crystal  space group  method  remark  total magnetic moment [μB per formula unit]
CsRbNp2Cu2S6  Amm2  HISS  another spin order may be lower  6.0